According to PET-OMat-S (machine-learned potential), TaNbPt2Si2 [Pmn2_1, orthorhombic] has a shear sound speed (polycrystalline) of 2.578 km/s and a Debye temperature from elastic constants of 345.9 K.
At the r2SCAN level, EuRu2Si2 [I4/mmm, tetragonal] shows a shear sound speed (polycrystalline) of 3.115 km/s and a Debye temperature from elastic constants of 396.2 K.
According to LDA, Al3PAs2 [P3m1, trigonal] has a shear sound speed (polycrystalline) of 3.584 km/s and a Debye temperature from elastic constants of 426.6 K.
At the PET-OMAD-S (machine-learned potential) level, Ga2AlAsSe2S [Cm] shows a shear sound speed (polycrystalline) of 2.290 km/s and a Debye temperature from elastic constants of 263.4 K.